1. trigonal MgZnO$_{2}$ in P3m1, p-type transport: r²SCAN + SOC 300 K Seebeck coefficient when doped to 1e+18 carriers per cubic centimeter 677 uV/K, 300 K Seebeck coefficient when doped to 1e+19 carriers per cubic centimeter 480 uV/K, 300 K Seebeck coefficient when doped to 1e+20 carriers per cubic centimeter 288 uV/K, 300 K Seebeck coefficient when doped to 1e+21 carriers per cubic centimeter 117 uV/K
2. Ca(001) in contact with W$_{2}$C(101): r²SCAN+rVV10 ideal work of separation 2.33 J m⁻², W$_{ad}$ (capped at 2γ_metal) 1.10 J m⁻², contact angle θ 0 deg, vertical distance across the interface 1.91 angstrom
3. cubic HfNbMnCo in F$\bar{4}$3m: r2SCAN saturation magnetic polarisation J$_{s}$ 0.23 T, spin polarisation at the Fermi level 66 %
4. orthorhombic Rh$_{2}$CuAl$_{3}$ in Cmmm: r2SCAN ε″ (interband, 3 eV) 8.5, ε″ (interband, 5 eV) 6.6
5. trigonal RbNaTaCl$_{6}$ in P$\bar{3}$1c: r²SCAN+rVV10 Ta local moment 0.56 Bohr magnetons
6. monoclinic C$_{4}$H$_{18}$CaCl$_{2}$O$_{8}$ in C2/c: r²SCAN+rVV10 average partial charge on calcium by Bader partitioning 1.68 e, average partial charge on hydrogen by Bader partitioning 0.42 e, average partial charge on carbon by Bader partitioning 0.50 e, average partial charge on oxygen by Bader partitioning -1.21 e, average partial charge on chlorine by Bader partitioning -0.75 e
7. tetragonal Cs$_{2}$HgSiTe$_{4}$ in I$\bar{4}$2m: r²SCAN+rVV10 energy above the hull (EAH) 6 meV atom⁻¹, cohesive energy 2.82 eV atom⁻¹, calculated density 5.56 g/cm^3, SOC-corrected formation energy -0.680 eV atom⁻¹
8. ReOF4 in C2/c: HSE06 high-frequency dielectric constant 2.40, real part of the refractive index 1.55, birefringence 0.052, electronic zero-frequency reflectivity R(0) 0.046, α$_{e}$ 6.22 Å³ per formula unit
9. Ba3Sn2 in P43212: HSE06 + SOC S$_{a}$ (undoped, 600 K) -232 uV/K, S$_{a}$ (undoped, 900 K) -124 uV/K
10. K2SiSeS2 in C2/m: r²SCAN+rVV10 shifted to the HSE06 gap long-wavelength refractive index 1.96, high-frequency dielectric constant 3.83, n(589 nm) 2.02, Δn(λ → ∞) 0.137, Δn(589 nm) 0.163, V-number 22
11. orthorhombic Hf$_{3}$NiRh$_{2}$Ga$_{2}$Al in Amm2: r2SCAN gallium electric field gradient (V$_{zz}$) 4.20 ×10²¹ V/m², quadrupole asymmetry parameter for gallium 0.80, modulus of the gallium nuclear quadrupole coupling e²Qq/h 17.4 MHz, highest pure quadrupole resonance frequency of gallium 9.56 MHz, aluminum electric field gradient (V$_{zz}$) 1.07 ×10²¹ V/m², quadrupole asymmetry parameter for aluminum 0.93
12. trigonal HfSn$_{4}$Se$_{10}$ in P$\bar{3}$m1: r²SCAN+rVV10 unit-cell edge length a 3.810 angstrom, lattice constant c 31.19 angstrom, calculated density 6.112 g/cm^3, mean NN distance 2.703 angstrom